Li₅Cl₄Br in I4/mmm, no. 139 by PW91 => unit cell volume 356.7 Å³, number of atoms in the cell 20
RhTe₂ in P3̄m1, no. 164 by DFT (LDA) => cell volume V 68.61 Å³, number of formula units Z 1
YTbRb₂S₄ in P2/m, no. 10 by r²SCAN+rVV10 => cell volume (8 atoms) 216.5 Å³
Al₆La in Pm3̄m, no. 221 by DFT-r2SCAN => cell volume V 219.5 Å³, number of formula units Z 1, volume per atom 31.36 Å³
PtCo₂W in Fm3̄m, no. 225 by DFT-r2SCAN => volume of the unit cell 211.2 Å³, number of atoms in the cell 16
rock-salt AgF by PBE+SOC => cell volume V 126.6 Å³, number of formula units Z 4
C12H10CdN6O3 in P-1 by r²SCAN+rVV10 => unit cell volume (Z = 2) 637.4 Å³
ScPtZn in P-62m by DFT-HSE06 => cell volume V (9 atoms) 157.4 Å³
Cd₂SeTe in P3m1, no. 156 by PET-OMAD-S+D3(BJ) (machine-learned potential) => volume of the conventional unit cell 120.1 Å³, number of formula units Z 1
USrBa₂O₆ in R3̄, no. 148 by DFT-PBEsol => cell volume V (hexagonal axes) 511.5 Å³, number of atoms in the cell 30
Au₆Rb₄Se₃S₂ in P31m, no. 157 by r²SCAN+rVV10 => cell volume (Z = 1) 445.8 Å³, volume per atom 29.72 Å³
naquite (FeSi) by DFT-PBEsol => volume of the unit cell (8 atoms) 85.39 Å³
BiPtMn in F4̄3m, no. 216 by DFT-r2SCAN => unit cell volume (12 atoms) 260.3 Å³
B2 LuIr in Pm-3m by rVV10 => cell volume (2 atoms) 38.76 Å³
PdK₄P₂ in R3̄m, no. 166 by PET-OMat-S (machine-learned potential) => unit cell volume (hexagonal axes, Z = 3) 730.5 Å³
Si₄O₇Br₂ in C2, no. 5 by DFT-r2SCAN => unit cell volume (Z = 2) 535.9 Å³
Cs2AgSbCl6 double perovskite in Fm-3m by BEEF-vdW => unit cell volume (40 atoms) 1328 Å³, volume per atom 33.19 Å³
Al₂Cu₅ in R3̄m, no. 166 by EAM (force field) => conventional cell volume (hexagonal axes) 264.6 Å³, number of formula units Z 3
VCu₁₂As₃S₁₆ in R3c, no. 161 by DFT-r2SCAN => volume of the conventional unit cell (hexagonal axes, Z = 6) 3469 Å³
AlGa₂P₃ in C222₁, no. 20 by DFT-PBE => conventional cell volume 500.5 Å³, number of formula units Z 4, volume per atom 20.85 Å³
Pb₂AlPt₃I₂ in Imm2, no. 44 by DFT (LDA) => unit cell volume 395.7 Å³, number of atoms in the cell 16
Pd₂Ca₃BaO₆ in C2, no. 5 by DFT-r2SCAN => volume of the unit cell 345.9 Å³, number of formula units Z 2, volume per atom 14.41 Å³
zinc-blende AlAs in F4̄3m, no. 216 by PET-MAD-S 1.6 (machine-learned potential) => conventional cell volume 183.4 Å³, number of atoms in the cell 8, volume per atom 22.92 Å³
Zn₂BePbS₄ in P3m1, no. 156 by DFT (LDA) => conventional cell volume (Z = 1) 159.7 Å³